First-principles data

| crystal | symmetry | case | functional | result |
|---|---|---|---|---|
| Hf6N6TeS2 | P-31m | - | PET-MAD-S 1.6 (machine-learned potential) | volume 15 Å³/atom |
| cubic ordered In$_{0.25}$Al$_{0.75}$P | P$\bar{4}$3m, #215 | (100)-oriented surface, a half layer of InAl termination above 2 P | r2SCAN | surface energy 1.3 J/m2 |
| double perovskite Ba2ScTaO6 | Fm-3m | at 300 K | r2SCAN | frequency below which heat is carried (50%) 81 cm-1; frequency below which heat is carried (90%) 282 cm-1 |
| rhombohedral CoSi$_4$Ti | R$\bar{3}$m, #166 | - | SevenNet-l3i5 (machine-learned potential) | lowest optical phonon at the zone centre (negative if imaginary) 155.7 cm⁻¹ |